At the r2SCAN meta-GGA level, Ba2Co2Ge2C in P-1 shows a real part of the dielectric function at 633 nm of 1.1 and an imaginary part of the relative permittivity at 633 nm of 12.